Calculated properties

HSE06 hybrid DFT predicts that ordered In<sub>0.25</sub>Ga<sub>0.75</sub>N in R3m has a unit-cell volume (hexagonal axes) of 296.6 Å³, a number of atoms in the cell of 24 and a volume per atom of 12.36 Å³. r²SCAN+rVV10 gives K<sub>2</sub>BaOs<sub>4</sub>O<sub>12</sub> in R-3 a unit-cell volume (hexagonal axes, Z = 3) of 844.2 Å³. DFT (PBEsol) gives Zr<sub>2</sub>AlSb<sub>3</sub> in P-4m2 a cell volume of 132.2 Å³, a number of formula units Z of 1 and a volume per atom of 22.03 Å³. PBEsol+D3(BJ) predicts that NaAlTe<sub>2</sub> in I-42d (remark: doubtful: it relaxed to a cell whose proportions differ from the given one's by over 8%) has a unit cell volume (16 atoms) of 485.3 Å³. r2SCAN meta-GGA gives Cu2SiTe2S in Cm a volume of the unit cell (Z = 2) of 273.8 Å³. revPBE gives SiC in P3m1 a volume of the conventional unit cell (Z = 5) of 106.8 Å³. r2SCAN meta-GGA predicts that ScNbRu<sub>2</sub> in Fm-3m has a volume of the conventional unit cell of 254.6 Å³ and a number of atoms in the cell of 16. r²SCAN+U predicts that Ni<sub>2</sub>ScSnO<sub>6</sub> in R3 has a cell volume (hexagonal axes) of 321.3 Å³ and a number of atoms in the cell of 30. r²SCAN+rVV10 gives NdTe<sub>3</sub> in Cmcm a unit cell volume (16 atoms) of 501.6 Å³. MACE-MPA-0 (machine-learned potential) predicts that InAl<sub>2</sub>As<sub>3</sub> in P3m1 has a volume of the conventional unit cell of 151.2 Å³ and a number of atoms in the cell of 6. rVV10 gives AlBN2 in P-6m2 a volume of the conventional unit cell (Z = 1) of 50.44 Å³. PET-MAD-S 1.6+D3(BJ) (machine-learned potential) predicts that Ga<sub>3</sub>AlSbPAs<sub>2</sub> in Pm has a cell volume V of 185.5 Å³, a number of formula units Z of 1 and a volume per atom of 23.18 Å³.